Calculated properties

[r2SCAN+rVV10] TlPuCl5 (space group C2/c, No. 15): Pu magnetic moment = 3.83 Bohr magnetons
[r2SCAN meta-GGA] Fe3CoPd4 (space group C2/m, No. 12): Co magnetic moment = 2.12 Bohr magnetons
[r2SCAN+U] Li4VCl6F (space group R3m): V magnetic moment = 1.76 Bohr magnetons
[r2SCAN meta-GGA] Sr3Np2PuN6 (space group C2/m, No. 12): Np magnetic moment = 2.58 Bohr magnetons, Pu magnetic moment = 3.96 Bohr magnetons